Simulation summary

Calculations on the InxGa1−xSb (x = 0.3125)/AlxGa1−xSb (x = 0.5) heterojunction on a (001) In0.25Al0.75Sb substrate with HSE06 + SOC yield a conduction band step from In0.3125Ga0.6875Sb to Al0.5Ga0.5Sb of 0.550 eV, a valence band step from Al0.5Ga0.5Sb to In0.3125Ga0.6875Sb of 0.178 eV, a calculated band gap of In0.3125Ga0.6875Sb of 0.255 eV and a calculated band gap of Al0.5Ga0.5Sb of 0.983 eV.